DFT results

When rhombohedral Bi2Sb2Te3Se3 in R3m is calculated with r2SCAN+rVV10, the cell volume per atom is 31.0 Å3/atom.